{"formula": "Mn2PCl", "sg": "P-6m2", "xc": "r2SCAN+rVV10", "unit cell volume [Å³]": 72.12, "number of formula units Z": 1, "volume per atom [Å³]": 18.03}
{"formula": "Ta2WMoC4", "sg": "P3m1", "xc": "PET-OMAD-S (machine-learned potential)", "cell volume [Å³]": 86.43, "number of formula units Z": 1}
{"formula": "TlRhF6", "sg": "R-3", "xc": "rev-vdW-DF2", "conventional cell volume (hexagonal axes) [Å³]": 328.9, "number of atoms in the cell": 24}
{"formula": "Pt2GeSi", "sg": "P4/mmm", "xc": "PBEsol", "unit-cell volume (4 atoms) [Å³]": 60.86, "volume per atom [Å³]": 15.21}
{"formula": "RuPd5", "sg": "P-62m", "xc": "r2SCAN", "cell volume (Z = 1) [Å³]": 88.09, "volume per atom [Å³]": 14.68}
{"formula": "Cu4ZrS4", "sg": "I-42m", "xc": "MACE-MPA-0 (machine-learned potential)", "unit-cell volume [Å³]": 336.4, "number of atoms in the cell": 18}
{"formula": "Fe7W(PO4)12", "sg": "P1", "xc": "r2SCAN+U", "cell volume [Å³]": 867.0, "number of formula units Z": 1}
{"formula": "SrLaCuSbO6", "sg": "Pc", "xc": "r2SCAN+U", "unit cell volume [Å³]": 257.4, "number of atoms in the cell": 20}
{"formula": "LuTaC2", "sg": "R-3m", "xc": "r2SCAN", "unit cell volume (hexagonal axes, 12 atoms) [Å³]": 149.3}
{"formula": "AgTaO3", "sg": "Pnn2", "xc": "r2SCAN", "unit cell volume (60 atoms) [Å³]": 826.2}
{"formula": "Hf5Al2C3", "sg": "R-3m", "xc": "MACE-MPA-0 (machine-learned potential)", "unit-cell volume (hexagonal axes, 30 atoms) [Å³]": 474.1}
{"formula": "CsInCl3", "sg": "I4/m", "xc": "HSE06", "conventional cell volume (100 atoms) [Å³]": 3342, "volume per atom [Å³]": 33.42}
{"formula": "MgZnSe2", "sg": "Pmm2", "xc": "HSE06", "unit cell volume (4 atoms) [Å³]": 98.73}
{"formula": "ScRh3O6", "sg": "C2/m", "xc": "r2SCAN", "volume of the conventional unit cell [Å³]": 228.4, "number of atoms in the cell": 20, "volume per atom [Å³]": 11.42}
{"formula": "L12 Mg3Sn", "xc": "PBEsol", "unit-cell volume [Å³]": 87.81, "number of atoms in the cell": 4, "volume per atom [Å³]": 21.95}
{"formula": "MgTiRh", "sg": "P4/nmm", "xc": "r2SCAN", "cell volume [Å³]": 97.44, "number of atoms in the cell": 6}
{"formula": "BeO", "sg": "P42/mnm", "xc": "PBEsol", "unit cell volume (Z = 4) [Å³]": 57.25}
{"formula": "Ga2SiO5", "sg": "Cmcm", "xc": "PBEsol", "unit cell volume [Å³]": 322.7, "number of formula units Z": 4, "volume per atom [Å³]": 10.09}
{"formula": "BaAuZnGa2", "sg": "I-4m2", "xc": "r2SCAN", "cell volume [Å³]": 224.9, "number of formula units Z": 2, "volume per atom [Å³]": 22.49}
{"formula": "CaIrSn2", "sg": "Cmcm", "xc": "PET-OMat-S (machine-learned potential)", "unit cell volume [Å³]": 366.2, "number of atoms in the cell": 16, "volume per atom [Å³]": 22.89}
{"formula": "Ti5Sn2S12", "sg": "C2/m", "xc": "r2SCAN+rVV10", "unit cell volume [Å³]": 794.6, "number of atoms in the cell": 38}
{"formula": "InGaS2", "sg": "P-6m2", "xc": "PBE+D3(BJ)", "unit cell volume (8 atoms) [Å³]": 191.0, "volume per atom [Å³]": 23.88}
{"formula": "InGa2BSb4", "sg": "P-4m2", "xc": "r2SCAN", "volume of the conventional unit cell [Å³]": 219.5, "number of formula units Z": 1}
{"formula": "YPd3N2I2", "sg": "Cc", "xc": "PBE", "unit cell volume (32 atoms) [Å³]": 742.8}